CuTi4S8 [F-43m] by r2SCAN meta-GGA -> E above hull 0.0 meV per atom, cohesive energy of the solid 4.99 eV/atom, density of states at the Fermi energy 0.44 per eV per atom, band value of the electronic specific heat coefficient 13.5 mJ/(mol K²), theoretical density 3.48 g cm⁻³
Sc$_2$Cr$_4$Al$_3$C$_3$ (scandium chromium aluminum carbide) [No. 15] by r2SCAN meta-GGA -> E above hull 0.0 meV per atom, cohesive energy of the solid 5.04 eV/atom, density of states at the Fermi energy 0.30 per eV per atom, band value of the electronic specific heat coefficient 8.5 mJ/(mol K²), theoretical density 4.51 g cm⁻³
Hf2WZn [P4/mmm] by r2SCAN meta-GGA -> E above hull 98 meV per atom, cohesive energy of the solid 5.64 eV/atom, density of states at the Fermi energy 0.73 per eV per atom, band value of the electronic specific heat coefficient 6.84 mJ/(mol K²), theoretical density 13.76 g cm⁻³, formation energy per atom including spin-orbit coupling -0.094 eV/atom
Zr$_3$TiO (zirconium titanium oxide) [No. 221] by r2SCAN meta-GGA -> E above hull 77 meV per atom, cohesive energy of the solid 6.08 eV/atom, density of states at the Fermi energy 0.80 per eV per atom, band value of the electronic specific heat coefficient 9.40 mJ/(mol K²), theoretical density 6.25 g cm⁻³
VRhSi (vanadium rhodium silicide) [No. 62] by r2SCAN meta-GGA -> E above hull 0.0 meV per atom, cohesive energy of the solid 5.69 eV/atom, density of states at the Fermi energy 0.72 per eV per atom, band value of the electronic specific heat coefficient 5.07 mJ/(mol K²), theoretical density 7.32 g cm⁻³
CaPd2PtB [P4mm] by r2SCAN meta-GGA -> E above hull 37 meV per atom, cohesive energy of the solid 5.10 eV/atom, density of states at the Fermi energy 0.27 per eV per atom, band value of the electronic specific heat coefficient 3.15 mJ/(mol K²), theoretical density 9.73 g cm⁻³, formation energy per atom including spin-orbit coupling -0.652 eV/atom
CmSbSe [No. 129] by r²SCAN+rVV10 -> E above hull 0.0 meV per atom, cohesive energy of the solid 4.71 eV/atom, density of states at the Fermi energy 0.015 per eV per atom, band value of the electronic specific heat coefficient 0.05 ×10⁻⁴ k_B/K per atom, theoretical density 9.55 g cm⁻³, total moment μ$_{tot}$ 0.00 μB per formula unit
CrSnS$_2$ (chromium tin sulfide) [No. 11] by r²SCAN+rVV10 -> E above hull 33 meV per atom, cohesive energy of the solid 4.10 eV/atom, density of states at the Fermi energy 0.21 per eV per atom, band value of the electronic specific heat coefficient 2.00 mJ/(mol K²), theoretical density 4.75 g cm⁻³, formation energy per atom including spin-orbit coupling -0.757 eV/atom
AgTe (silver telluride) [No. 12] by r²SCAN+rVV10 -> E above hull 107 meV per atom, cohesive energy of the solid 2.79 eV/atom, density of states at the Fermi energy 0.32 per eV per atom, band value of the electronic specific heat coefficient 1.48 mJ/(mol K²), theoretical density 7.71 g cm⁻³, formation energy per atom including spin-orbit coupling 0.049 eV/atom; vs experiment: AgTe (empressite, Pnma): density = 7.51 g/cm³ (298 K)
Ba2Mg3AlGe4 [P-4m2] by r2SCAN meta-GGA -> E above hull 49 meV per atom, cohesive energy of the solid 3.32 eV/atom, density of states at the Fermi energy 0.17 per eV per atom, band value of the electronic specific heat coefficient 3.9 mJ/(mol K²), theoretical density 4.57 g cm⁻³
La4CuGe8 [Pmm2] by r2SCAN meta-GGA -> E above hull 78 meV per atom, cohesive energy of the solid 4.56 eV/atom, density of states at the Fermi energy 0.38 per eV per atom, band value of the electronic specific heat coefficient 11.7 mJ/(mol K²), theoretical density 6.52 g cm⁻³
Ca-Ag-Ga compound Ca$_2$Ag$_4$Ga$_5$ [No. 71] by r2SCAN meta-GGA -> E above hull 106 meV per atom, cohesive energy of the solid 2.96 eV/atom, density of states at the Fermi energy 0.33 per eV per atom, band value of the electronic specific heat coefficient 8.6 mJ/(mol K²), theoretical density 6.48 g cm⁻³
Y-Ni-Rh-Ga compound Y$_2$Ni$_3$RhGa$_4$ [No. 115] by r2SCAN meta-GGA -> E above hull 14 meV per atom, cohesive energy of the solid 4.58 eV/atom, density of states at the Fermi energy 0.59 per eV per atom, band value of the electronic specific heat coefficient 13.8 mJ/(mol K²), theoretical density 7.48 g cm⁻³
La-Mg-Zn compound La$_2$Mg$_{16}$Zn [No. 160] by r2SCAN meta-GGA -> E above hull 24 meV per atom, cohesive energy of the solid 2.02 eV/atom, density of states at the Fermi energy 0.40 per eV per atom, band value of the electronic specific heat coefficient 18.1 mJ/(mol K²), theoretical density 2.64 g cm⁻³
Ni-Ru compound Ni$_5$Ru [No. 59] by r2SCAN meta-GGA -> E above hull 60 meV per atom, cohesive energy of the solid 4.87 eV/atom, density of states at the Fermi energy 0.79 per eV per atom, band value of the electronic specific heat coefficient 11.16 mJ/(mol K²), theoretical density 9.71 g cm⁻³
Mg$_2$NiSi$_2$ (magnesium nickel silicide) [No. 12] by r2SCAN meta-GGA -> E above hull 26 meV per atom, cohesive energy of the solid 3.78 eV/atom, density of states at the Fermi energy 0.29 per eV per atom, band value of the electronic specific heat coefficient 3.45 mJ/(mol K²), theoretical density 3.45 g cm⁻³